Computed values

| crystal | space group | functional | ratio of absorption cross-section to particle volume for a small sphere suspended in water at wavelengths of 400 to 700 nm [μm²/μm³] | ratio of absorption cross-section to particle volume for a small sphere suspended in water at wavelengths of 700 to 1350 nm [μm²/μm³] |
|---|---|---|---|---|
| V3Cr4Mn | P4/mmm | r²SCAN | 7.4 | 5.3 |